{"formula": "BeCdSi2P4", "sg": "I-4, tetragonal", "case": "face: (1 1 0)", "xc": "a search for surface states (r²SCAN+rVV10)", "calculated part of the energy gap E_g taken up by surface states [eV]": 0.75, "calculated extent of occupied surface states into the band gap [eV]": 0.08, "calculated extent of unoccupied surface states into the band gap [eV]": 0.67}